Computed values

Within PET-OMat-S (machine-learned potential), Rh5Co in P4/mmm is found to have a volume of the conventional unit cell (6 atoms) of 81.31 Å³.